First-principles data

## barium iridium zinc nitride Ba2IrZnN (space group P4/mmm)
HISS results
cell volume V: 126.7 Å³
number of atoms in the cell: 5
volume per atom: 25.34 Å³

## bismuth cobalt oxide Bi2CoO4 (space group P-421c)
r2SCAN+U results
cell volume V: 437.9 Å³
number of atoms in the cell: 28